tetragonal Hf8FeCoZn2 (space group I4/mmm) was studied in DFT (PBEsol), where its volume of the unit cell equals 432.2 Å³ and its number of formula units Z equals 2.
Within DFT-LDA, tetragonal InSb (space group P4/mmm) is found to have a volume of the unit cell (Z = 1) of 52.48 Å³.
Within optB88-vdW, rhombohedral GeLuScTiO6 (space group R3) is found to have a unit cell volume (hexagonal axes, 30 atoms) of 381.8 Å³.
triclinic K5BiMoO4 (space group P-1) was studied in DFT (r2SCAN), where its unit cell volume equals 1163 Å³ and its number of atoms in the cell equals 44.
Within r2SCAN-L, CaCrRh2 (space group P4/mmm) is found to have a unit cell volume (Z = 1) of 66.38 Å³.
Within hybrid DFT (HSE06), orthorhombic MgSn2Sb2 (space group Cmc2_1) is found to have a conventional cell volume (20 atoms) of 574.4 Å³.
monoclinic As2SeS2 (space group P2_1/c) was studied in r2SCAN+rVV10, where its unit cell volume (20 atoms) equals 482.2 Å³.
Within DFT (r2SCAN), cubic CuAl (space group Pm-3m) is found to have a cell volume V (2 atoms) of 25.85 Å³.